First-principles data

| Formula | Space group | Method | Result |
|---|---|---|---|
| wittichenite (BiCu₃S₃) | - | r2SCANh | unit cell volume (Z = 4) 542.1 Å³; volume per atom 19.36 Å³ |
| LiCu₃S₈ | R3̄ | r²SCAN | unit cell volume (hexagonal axes) 591.5 Å³; number of atoms in the cell 36 |